[DFT-r2SCAN] tetragonal AlNi12Sn3 in P4/mmm: Drude plasma frequency = 1.93 eV, square root of the mean-square Fermi velocity = 1.86 ×10⁵ m/s, ρλ = 29.3 ×10⁻¹⁶ Ω m², min. plasma freq. = 1.52 eV, maximum Drude plasma frequency = 2.11 eV, ρ0λ along the best axis = 24.2 ×10⁻¹⁶ Ω m²
[DFT-r2SCAN] orthorhombic CaGa4Sr in Immm: Drude plasma frequency = 3.94 eV, square root of the mean-square Fermi velocity = 6.05 ×10⁵ m/s, ρλ = 20.5 ×10⁻¹⁶ Ω m², min. plasma freq. = 3.20 eV, maximum Drude plasma frequency = 4.32 eV, ρ0λ along the best axis = 17.4 ×10⁻¹⁶ Ω m²
[DFT-r2SCAN] NiAs-type IrSn: Drude plasma frequency = 6.42 eV, square root of the mean-square Fermi velocity = 9.18 ×10⁵ m/s, ρλ = 11.3 ×10⁻¹⁶ Ω m², min. plasma freq. = 5.32 eV, maximum Drude plasma frequency = 6.91 eV, ρ0λ along the best axis = 10.1 ×10⁻¹⁶ Ω m²
[DFT-r2SCAN] Mg5ZnIn in P4/mmm: Drude plasma frequency = 6.92 eV, square root of the mean-square Fermi velocity = 10.6 ×10⁵ m/s, ρλ = 11.5 ×10⁻¹⁶ Ω m², min. plasma freq. = 6.91 eV, maximum Drude plasma frequency = 6.92 eV, ρ0λ along the best axis = 11.2 ×10⁻¹⁶ Ω m²
[DFT-r2SCAN] orthorhombic Au3BaMg2 in Cmcm: Drude plasma frequency = 3.56 eV, square root of the mean-square Fermi velocity = 5.35 ×10⁵ m/s, ρλ = 22.8 ×10⁻¹⁶ Ω m², min. plasma freq. = 3.19 eV, maximum Drude plasma frequency = 3.86 eV, ρ0λ along the best axis = 20.8 ×10⁻¹⁶ Ω m²
[DFT-r2SCAN] NiRh3Ga4 in Fmmm: Drude plasma frequency = 5.58 eV, square root of the mean-square Fermi velocity = 6.57 ×10⁵ m/s, ρλ = 11.2 ×10⁻¹⁶ Ω m², min. plasma freq. = 4.19 eV, maximum Drude plasma frequency = 7.05 eV, ρ0λ along the best axis = 6.93 ×10⁻¹⁶ Ω m²
[r²SCAN+rVV10] Sn3Bi in Immm: Drude plasma frequency = 8.85 eV, square root of the mean-square Fermi velocity = 13.3 ×10⁵ m/s, ρλ = 8.71 ×10⁻¹⁶ Ω m², min. plasma freq. = 8.66 eV, maximum Drude plasma frequency = 9.03 eV, ρ0λ along the best axis = 8.03 ×10⁻¹⁶ Ω m²
[DFT-r2SCAN] monoclinic CaCo3P2 in C2/m: Drude plasma frequency = 2.65 eV, square root of the mean-square Fermi velocity = 3.29 ×10⁵ m/s, ρλ = 25.0 ×10⁻¹⁶ Ω m², min. plasma freq. = 2.10 eV, maximum Drude plasma frequency = 3.38 eV, ρ0λ along the best axis = 16.6 ×10⁻¹⁶ Ω m²
[DFT-r2SCAN] Fe2Co3Ni4 in C2/m: Drude plasma frequency = 5.97 eV, square root of the mean-square Fermi velocity = 4.95 ×10⁵ m/s, ρλ = 10.3 ×10⁻¹⁶ Ω m², min. plasma freq. = 5.85 eV, maximum Drude plasma frequency = 6.10 eV, ρ0λ along the best axis = 9.30 ×10⁻¹⁶ Ω m²
[DFT-r2SCAN] monoclinic NiSSe2Y4 in P2/m: Drude plasma frequency = 2.28 eV, square root of the mean-square Fermi velocity = 3.27 ×10⁵ m/s, ρλ = 32.7 ×10⁻¹⁶ Ω m², min. plasma freq. = 1.73 eV, maximum Drude plasma frequency = 2.65 eV, ρ0λ along the best axis = 23.6 ×10⁻¹⁶ Ω m²
[DFT-r2SCAN] orthorhombic Nb12RuSn3 in Pmmm: Drude plasma frequency = 2.29 eV, square root of the mean-square Fermi velocity = 2.18 ×10⁵ m/s, ρλ = 22.5 ×10⁻¹⁶ Ω m², min. plasma freq. = 2.12 eV, maximum Drude plasma frequency = 2.39 eV, ρ0λ along the best axis = 20.8 ×10⁻¹⁶ Ω m²
[DFT-r2SCAN] tetragonal Pt9ScTi2 in P4/mmm: Drude plasma frequency = 2.91 eV, square root of the mean-square Fermi velocity = 3.93 ×10⁵ m/s, ρλ = 25.8 ×10⁻¹⁶ Ω m², min. plasma freq. = 2.65 eV, maximum Drude plasma frequency = 3.03 eV, ρ0λ along the best axis = 24.3 ×10⁻¹⁶ Ω m²
[DFT-r2SCAN] orthorhombic Ag2O3Sr in Pmmn: Drude plasma frequency = 3.94 eV, square root of the mean-square Fermi velocity = 6.20 ×10⁵ m/s, ρλ = 19.8 ×10⁻¹⁶ Ω m², min. plasma freq. = 0.35 eV, maximum Drude plasma frequency = 6.79 eV, ρ0λ along the best axis = 6.66 ×10⁻¹⁶ Ω m²
[DFT-r2SCAN] Cr3Co3B4 in Amm2: Drude plasma frequency = 2.74 eV, square root of the mean-square Fermi velocity = 2.12 ×10⁵ m/s, ρλ = 15.1 ×10⁻¹⁶ Ω m², min. plasma freq. = 2.53 eV, maximum Drude plasma frequency = 3.09 eV, ρ0λ along the best axis = 12.0 ×10⁻¹⁶ Ω m²
[DFT-r2SCAN] tetragonal AuCu4Zn5 in P4/mmm: Drude plasma frequency = 8.43 eV, square root of the mean-square Fermi velocity = 12.4 ×10⁵ m/s, ρλ = 8.83 ×10⁻¹⁶ Ω m², min. plasma freq. = 7.80 eV, maximum Drude plasma frequency = 8.73 eV, ρ0λ along the best axis = 8.12 ×10⁻¹⁶ Ω m²
[DFT-r2SCAN] VCrC2 in R-3m: Drude plasma frequency = 2.67 eV, square root of the mean-square Fermi velocity = 2.93 ×10⁵ m/s, ρλ = 21.5 ×10⁻¹⁶ Ω m², min. plasma freq. = 2.51 eV, maximum Drude plasma frequency = 2.96 eV, ρ0λ along the best axis = 17.7 ×10⁻¹⁶ Ω m²
[r²SCAN+U] orthorhombic F5Pu2 in Ibam: Drude plasma frequency = 0.40 eV, square root of the mean-square Fermi velocity = 0.24 ×10⁵ m/s, ρλ = 76.9 ×10⁻¹⁶ Ω m², min. plasma freq. = 0.36 eV, maximum Drude plasma frequency = 0.44 eV, ρ0λ along the best axis = 67.2 ×10⁻¹⁶ Ω m²
[DFT-r2SCAN] orthorhombic FeKS3Zr in Cmcm: Drude plasma frequency = 1.01 eV, square root of the mean-square Fermi velocity = 1.96 ×10⁵ m/s, ρλ = 113 ×10⁻¹⁶ Ω m², min. plasma freq. = 0.12 eV, maximum Drude plasma frequency = 1.42 eV, ρ0λ along the best axis = 62.9 ×10⁻¹⁶ Ω m²
[DFT-r2SCAN] orthorhombic Ag2Ga9Y3 in Immm: Drude plasma frequency = 4.27 eV, square root of the mean-square Fermi velocity = 5.65 ×10⁵ m/s, ρλ = 16.5 ×10⁻¹⁶ Ω m², min. plasma freq. = 3.83 eV, maximum Drude plasma frequency = 4.61 eV, ρ0λ along the best axis = 14.6 ×10⁻¹⁶ Ω m²
[DFT-r2SCAN] orthorhombic MnRh2Sr2 in Immm: Drude plasma frequency = 3.18 eV, square root of the mean-square Fermi velocity = 4.56 ×10⁵ m/s, ρλ = 23.7 ×10⁻¹⁶ Ω m², min. plasma freq. = 2.65 eV, maximum Drude plasma frequency = 3.49 eV, ρ0λ along the best axis = 18.7 ×10⁻¹⁶ Ω m²
[DFT-r2SCAN] HfNbMo4 in F-43m: Drude plasma frequency = 4.68 eV, square root of the mean-square Fermi velocity = 5.17 ×10⁵ m/s, ρλ = 12.3 ×10⁻¹⁶ Ω m²
[DFT-r2SCAN] orthorhombic B6CoLu2 in Pbam: Drude plasma frequency = 2.32 eV, square root of the mean-square Fermi velocity = 3.19 ×10⁵ m/s, ρλ = 31.7 ×10⁻¹⁶ Ω m², min. plasma freq. = 1.64 eV, maximum Drude plasma frequency = 3.26 eV, ρ0λ along the best axis = 16.8 ×10⁻¹⁶ Ω m²
[r²SCAN+rVV10] hexagonal CsSe4Yb3 in P63/mmc: Drude plasma frequency = 0.35 eV, square root of the mean-square Fermi velocity = 0.25 ×10⁵ m/s, ρλ = 129 ×10⁻¹⁶ Ω m², min. plasma freq. = 0.09 eV, maximum Drude plasma frequency = 0.42 eV, ρ0λ along the best axis = 90.6 ×10⁻¹⁶ Ω m²
[DFT-r2SCAN] orthorhombic Ga3GeLa2 in Fmmm: Drude plasma frequency = 3.36 eV, square root of the mean-square Fermi velocity = 5.30 ×10⁵ m/s, ρλ = 24.0 ×10⁻¹⁶ Ω m², min. plasma freq. = 2.92 eV, maximum Drude plasma frequency = 3.58 eV, ρ0λ along the best axis = 21.1 ×10⁻¹⁶ Ω m²
[r²SCAN+rVV10] K2U2TiSe6 in C2/m: Drude plasma frequency = 1.02 eV, square root of the mean-square Fermi velocity = 2.33 ×10⁵ m/s, ρλ = 120 ×10⁻¹⁶ Ω m², min. plasma freq. = 0.09 eV, maximum Drude plasma frequency = 1.31 eV, ρ0λ along the best axis = 73.3 ×10⁻¹⁶ Ω m²
[DFT-r2SCAN] tetragonal MnPd2Zn in I4/mmm: Drude plasma frequency = 3.55 eV, square root of the mean-square Fermi velocity = 6.70 ×10⁵ m/s, ρλ = 27.4 ×10⁻¹⁶ Ω m², min. plasma freq. = 3.45 eV, maximum Drude plasma frequency = 3.73 eV, ρ0λ along the best axis = 25.4 ×10⁻¹⁶ Ω m²
[DFT-r2SCAN] CuAgGa in P4/nmm: Drude plasma frequency = 7.91 eV, square root of the mean-square Fermi velocity = 12.3 ×10⁵ m/s, ρλ = 9.95 ×10⁻¹⁶ Ω m², min. plasma freq. = 7.39 eV, maximum Drude plasma frequency = 8.16 eV, ρ0λ along the best axis = 9.25 ×10⁻¹⁶ Ω m²
[DFT-r2SCAN] tetragonal AlAu2Ni in P4/mmm: Drude plasma frequency = 5.70 eV, square root of the mean-square Fermi velocity = 6.28 ×10⁵ m/s, ρλ = 11.5 ×10⁻¹⁶ Ω m², min. plasma freq. = 3.94 eV, maximum Drude plasma frequency = 6.41 eV, ρ0λ along the best axis = 9.77 ×10⁻¹⁶ Ω m²
[DFT-r2SCAN] orthorhombic Au8Mg2Sn in Immm: Drude plasma frequency = 5.73 eV, square root of the mean-square Fermi velocity = 8.97 ×10⁵ m/s, ρλ = 14.2 ×10⁻¹⁶ Ω m², min. plasma freq. = 4.75 eV, maximum Drude plasma frequency = 6.21 eV, ρ0λ along the best axis = 12.4 ×10⁻¹⁶ Ω m²
[DFT-r2SCAN] hexagonal GaMg3Y3Zn2 in P-62m: Drude plasma frequency = 3.01 eV, square root of the mean-square Fermi velocity = 3.60 ×10⁵ m/s, ρλ = 20.2 ×10⁻¹⁶ Ω m², min. plasma freq. = 2.55 eV, maximum Drude plasma frequency = 3.77 eV, ρ0λ along the best axis = 12.5 ×10⁻¹⁶ Ω m²
[r²SCAN+rVV10] hexagonal MnTe2Y6 in P-62m: Drude plasma frequency = 1.79 eV, square root of the mean-square Fermi velocity = 2.55 ×10⁵ m/s, ρλ = 44.0 ×10⁻¹⁶ Ω m², min. plasma freq. = 1.43 eV, maximum Drude plasma frequency = 2.34 eV, ρ0λ along the best axis = 27.4 ×10⁻¹⁶ Ω m²
[DFT-r2SCAN] cubic BaGeNi in P213: Drude plasma frequency = 2.20 eV, square root of the mean-square Fermi velocity = 4.33 ×10⁵ m/s, ρλ = 44.5 ×10⁻¹⁶ Ω m²